hybrid DFT (HSE06) predicts that the magnesium copper selenide MgCu$_2$Se$_2$ (space group P-3m1) has a cell volume per atom of 18.0 A^3/atom. r2SCAN with HSE06 band edges gives B on O's site in ZrO2 (space group Pca21) (site 4a at 0.23 0.96 0.75, in the growth that favours it most) (remark: further charges may be stable) a formation energy (charge +3, Fermi level at VBM) of -6.58 eV, a formation energy (charge +2, Fermi level at VBM) of -2.68 eV, a formation energy (charge +1, Fermi level at VBM) of 1.00 eV, a formation energy (charge -1, Fermi level at VBM) of 9.49 eV, a formation energy (charge -2, Fermi level at VBM) of 13.66 eV and a formation energy (charge -3, Fermi level at VBM) of 17.76 eV. r2SCAN+rVV10 with HSE06 band edges gives a HoTl (110)/Y$_2$SiO$_5$ (20-1) Schottky contact (remark: this method failed a lab check: a barrier's change between two metals on one substrate; 4f levels left out) an n-type Schottky barrier height of 1.32 eV and a p-type Schottky barrier height of 5.24 eV. r2SCAN with HSE06 band edges gives a Mg$_\text{Al}$ center in orthorhombic Al$_2$Mo$_3$O$_{12}$ (Δμ at the growth limit of lowest defect ΔH$_f$) a formation energy (charge +1, Fermi level at VBM) of 1.77 eV, a formation energy (charge 0, Fermi level at VBM) of 2.15 eV and a formation energy (charge -1, Fermi level at VBM) of 3.23 eV. DFT (PBEsol) predicts that a free-standing 2D crystal of hafnium titanium selenide Hf$_2$TiSe$_6$ has an ionisation energy of 5.56 eV. DFT (r2SCAN) gives perovskite RbMnF$_3$ an E$_{form}$ of -3.00 eV per atom. DFT (r2SCAN) gives intermetallic La$_2$Mg$_6$Ag$_3$ (space group P-62m) a Drude plasma frequency of 3.56 eV, a Fermi velocity v$_F$ (rms) of 3.88 ×10⁵ m/s, a resistivity–mean free path product (ρλ) of 16.7 ×10⁻¹⁶ Ω m², a lowest free-carrier plasma energy of 2.96 eV, a plasma frequency along the direction where it is highest of 4.52 eV and a ρ × λ (best axis) of 10.7 ×10⁻¹⁶ Ω m². DFT (r2SCAN) predicts that TcTe$_2$O$_6$ (space group I4cm) has a bulk modulus B of 52 GPa. DFT (r2SCAN) predicts that Ga8Si (space group P21/c) has a magnetic moment per atom of 0.00 Bohr magnetons per atom. DFT (r2SCAN) predicts that SrCuScTeS$_2$ (space group Cmcm) has a VB1–VB2 splitting of 0.28 eV. PET-OMAD-S (machine-learned potential) gives SnGe$_4$S$_3$Te$_2$ (space group R3m) (remark: without LO-TO splitting) a highest optical phonon frequency at Γ of 244 cm^-1. DFT (r2SCAN) predicts that Heusler Co$_2$MnSi has a density of 7.66 g/cm3, a formation energy ΔE$_{cp}$ relative to the most competing phases of -66 meV/atom, a cohesive energy of 4.83 eV per atom and a total density of states (TDOS) at E$_F$ of 0.28 per eV per atom.